First-principles data

At the r2SCAN+U level, potassium tetrafluorocuprate(II) (#64) shows a net moment of 1.00 μB/formula unit.
According to r²SCAN, CaAl3 (#166) has a net moment of 0.00 μB/formula unit.
According to GGA-PBEsol, IrNi4 (#87) (remark: doubtful) has a net moment of 1.27 μB/formula unit.
At the r²SCAN level, ScCo2In (Pmma) (remark: the magnetic order is undecided) shows a net moment of 0.00 μB/formula unit.
At the GGA-PBEsol level, Cs3MnBr5 (#140) shows a net moment of 5.00 μB/formula unit.
According to GGA-PBEsol, Co2PtCu4 (#160) (remark: another spin order may be lower) has a net moment of 3.52 μB/formula unit.
According to r²SCAN, MgVO3 (#148) has a net moment of 0.00 μB/formula unit.
According to r²SCAN, GdIr3Si2 (#191) has a net moment of 0.00 μB/formula unit.
At the r2SCAN+rVV10 level, MgIn30TcSe40S8 (P1) (remark: the magnetic order is undecided) shows a net moment of 3.00 μB/formula unit.
According to r²SCAN, CsTlO (#12) has a net moment of 0.00 μB/formula unit.
At the r²SCAN level, dicalcium aluminate (#53) shows a net moment of 0.00 μB/formula unit.
According to r²SCAN, cubic perovskite strontium chromite has a net moment of 0.00 μB/formula unit.
According to r²SCAN, pyrite rhenium dinitride has a net moment of 0.00 μB/formula unit.
According to HSE06, Co4AlGa2Ge (Pmmm) (remark: another spin order may be lower) has a net moment of 3.24 μB/formula unit.
At the r²SCAN level, Na4MoSe5 (#2) shows a net moment of 0.00 μB/formula unit.
At the r2SCAN+rVV10 level, InGeAs (#44) shows a net moment of 0.00 μB/formula unit.